First-principles data

P4/nmm BiOCl(001) on I4/mmm Ca2ZnN2(001) by r2SCAN+rVV10 with HSE06 band edges → valence band offset ΔEv (positive if lower in Ca2ZnN2) -3.44 eV, conduction band offset ΔEc (positive if lower in Ca2ZnN2) -1.67 eV
F-43m InP(110) on Fd-3m Mg2GeO4(110) by r2SCAN+rVV10 with HSE06 band edges → valence band offset ΔEv (positive if lower in Mg2GeO4) 2.63 eV, conduction band offset ΔEc (positive if lower in Mg2GeO4) -1.23 eV
rhombohedral Bi2Te2Se(0001) deposited on trigonal HfSe2(0001) by r2SCAN+rVV10 with HSE06 band edges → valence band offset ΔEv (positive if lower in HfSe2) 0.387 eV, conduction band offset ΔEc (positive if lower in HfSe2) -0.315 eV
rhombohedral NaHoS2(0001) deposited on monoclinic Al2O3(100), coincidence cell 2 by r2SCAN+rVV10 with HSE06 band edges (remark: 4f levels left out) → valence band offset ΔEv (positive if lower in Al2O3) 3.71 eV, conduction band offset ΔEc (positive if lower in Al2O3) 0.179 eV
cubic ZnSe(110) deposited on cubic AlAs(110) by r2SCAN+rVV10 with HSE06 band edges → valence band offset ΔEv (positive if lower in AlAs) -0.53 eV, conduction band offset ΔEc (positive if lower in AlAs) -0.17 eV; vs expt.: the interface of ZnSe with AlAs: valence band offset 0.4 eV (AlAs's edge is the higher)
cubic YN(100) deposited on kesterite-type Cu2ZnSnS4(001) by r2SCAN+rVV10 with HSE06 band edges → valence band offset ΔEv (positive if lower in Cu2ZnSnS4) 0.219 eV, conduction band offset ΔEc (positive if lower in Cu2ZnSnS4) -0.0461 eV
sulvanite-type Cu3TaTe4(100) deposited on cubic GaAs(100), coincidence cell 2 by r2SCAN+rVV10 with HSE06 band edges → valence band offset ΔEv (positive if lower in GaAs) -0.679 eV, conduction band offset ΔEc (positive if lower in GaAs) -0.352 eV
R-3m KBiS2(11-20) on R-3c GaF3(10-14) by r2SCAN+rVV10 with HSE06 band edges → valence band offset ΔEv (positive if lower in GaF3) 5.01 eV, conduction band offset ΔEc (positive if lower in GaF3) -1.06 eV
cubic Bi4Si3O12(100) deposited on 4H SiC(11-20) by r2SCAN+rVV10 with HSE06 band edges → valence band offset ΔEv (positive if lower in SiC) -1.81 eV
zinc-blende BN(110) deposited on tetragonal MgF2(100) by r2SCAN+rVV10 with HSE06 band edges → valence band offset ΔEv (positive if lower in MgF2) 5.34 eV, conduction band offset ΔEc (positive if lower in MgF2) 1.50 eV
Fddd Ag2SO4(011) on R-3m Ba3V2O8(01-12), fit 2 by r2SCAN+rVV10 with HSE06 band edges → valence band offset ΔEv (positive if lower in Ba3V2O8) 1.32 eV, conduction band offset ΔEc (positive if lower in Ba3V2O8) -0.861 eV
P63/mmc Li3As(10-10) on F-43m GaN(110) by r2SCAN+rVV10 with HSE06 band edges → valence band offset ΔEv (positive if lower in GaN) 1.69 eV, conduction band offset ΔEc (positive if lower in GaN) -0.234 eV